{"formula": "PdAl4Si", "sg": "R-3m", "xc": "DFT-r2SCAN", "wavelength at the reflectance minimum [nm]": 560, "R_min at the reflectivity dip [%]": 53}
{"formula": "Mn2GaAl", "sg": "P4/mmm", "xc": "DFT-r2SCAN", "wavelength at the reflectance minimum [nm]": 410, "R_min at the reflectivity dip [%]": 45}
{"formula": "HfZrPd", "sg": "P4/mmm", "xc": "DFT-r2SCAN", "wavelength at the reflectance minimum [nm]": 450, "R_min at the reflectivity dip [%]": 54}
{"formula": "VCrMnGa", "sg": "F-43m", "xc": "DFT-r2SCAN", "wavelength at the reflectance minimum [nm]": 610, "R_min at the reflectivity dip [%]": 48}
{"formula": "Ti2S3", "sg": "P2_1/m", "xc": "DFT-r2SCAN", "wavelength at the reflectance minimum [nm]": 690, "R_min at the reflectivity dip [%]": 28}
{"formula": "Ca2PdCu3Sb4", "sg": "P-4m2", "xc": "DFT-r2SCAN", "wavelength at the reflectance minimum [nm]": 630, "R_min at the reflectivity dip [%]": 36}
{"formula": "LaNi3Zn2", "sg": "P6/mmm", "xc": "DFT-r2SCAN", "wavelength at the reflectance minimum [nm]": 450, "R_min at the reflectivity dip [%]": 46}
{"formula": "Sc5Si2Bi2", "sg": "Cmce", "xc": "DFT-r2SCAN", "wavelength at the reflectance minimum [nm]": 410, "R_min at the reflectivity dip [%]": 41}